Computed values

Compound, Space group, Case, Method, 3rd-order/2nd-order force ratio in percent for thermal displacements with classical statistics, 4ph percentage of the scattering rate of heat-carrying modes, Coherences' conductivity κC as a percentage of total lattice thermal conductivity
cubic IrSn2, Fm-3m, at 600 K, r2SCAN meta-GGA, 28, 15, 4